Benchmark for AgI (F-43m)

### Transverse speed of sound
| source | value | notes |
|---|---|---|
| PET-OMAD-S (machine-learned potential) | 0.902 km/s | calculated |
| r²SCAN+rVV10 | 0.85 km/s | calculated |
| DFT-PBEsol | 1.05 km/s | calculated |
| DFT-PBE | 1.068 km/s | calculated |
| GFN1-xTB (tight binding) | 1.315 km/s | calculated |
| measured | 0.86 km/s | B3, polycrystal |

### Band gap
| source | value | notes |
|---|---|---|
| r²SCAN+rVV10 | 1.75 eV | calculated |
| HSE06+D3 | 2.49 eV | calculated |
| PBE+D3 | 1.34 eV | calculated |
| vdW-DF | 1.54 eV | calculated |
| DFT (LDA) | 1.06 eV | calculated |
| HSEsol | 2.35 eV | calculated |
| HSE06@PBE | 2.43 eV | calculated |
| DFT-PBE | 1.34 eV | calculated |
| PBE0 | 3.14 eV | calculated |
| DFT-r2SCAN | 1.82 eV | calculated |
| GFN1-xTB (tight binding) | 2.67 eV | calculated |
| GW (G0W0@PBE) | 2.36 eV | calculated |
| HSE06, changed by as much as spin-orbit coupling changes the semilocal one, on the r²SCAN+rVV10 structure | 2.28 eV | calculated |
| DFT-PBEsol | 1.20 eV | calculated |
| measured | 2.8 eV | zincblende |
| measured | 2.82 eV | sphalerite, 300 K, direct |
| measured | 2.85 eV | γ |

### Static dielectric constant
| source | value | notes |
|---|---|---|
| PBE0 | 6.37 | calculated |
| PBE+D3 | 6.98 | calculated |
| DFT-PBE | 7.497 | calculated |
| revPBE+D3 | 6.7 | calculated |
| r²SCANh | 6.33 | calculated |
| DFT-r2SCAN | 6.578 | calculated |
| r²SCAN and r²SCAN+rVV10 | 6.35 | calculated |
| DFT-HSE06 | 6.47 | calculated |
| BLYP | 8.49 | calculated |
| HSEsol | 6.19 | calculated |
| B3LYP | 7.17 | calculated |
| DFT (LDA) | 7.27 | calculated |
| RPBE | 8.35 | calculated |
| DFT-PBEsol | 7.2 | calculated |
| measured | 10 | sphalerite |
| measured | 7 | zinc blende |

### Longitudinal speed of sound
| source | value | notes |
|---|---|---|
| GFN1-xTB (tight binding) | 3.167 km/s | calculated |
| DFT-PBEsol | 2.711 km/s | calculated |
| PET-OMAD-S (machine-learned potential) | 2.582 km/s | calculated |
| DFT-PBE | 2.532 km/s | calculated |
| r²SCAN+rVV10 | 2.58 km/s | calculated |
| measured | 2.28 km/s | B3, polycrystal |

### Electronic dielectric constant
| source | value | notes |
|---|---|---|
| r²SCAN with spin-orbit coupling, by independent particles and with the shift to HSE06's gap, on the r²SCAN+rVV10 structure | 4.63 | calculated |
| DFT-PBEsol | 5.57 | calculated |
| r²SCAN+rVV10 | 4.73 | calculated |
| HSEsol | 4.54 | calculated |
| DFT (LDA) | 5.93 | calculated |
| DFT-r2SCAN | 4.69 | calculated |
| r²SCAN, on the r²SCAN+D4 structure | 4.68 | calculated |
| RPBE | 4.68 | calculated |
| r²SCAN, on the r²SCAN+rVV10 structure | 4.71 | calculated |
| r²SCAN+rVV10 with independent particles and r²SCAN+rVV10's gap, on the r²SCAN+rVV10 structure | 5.06 | calculated |
| PBE0 | 4.22 | calculated |
| DFT-PBE | 5.115 | calculated |
| DFT-HSE06 | 4.27 | calculated |
| HSE06+D3 | 4.48 | calculated |
| measured | 4.9 | zincblende |
| measured | 4.72 | zinc blende |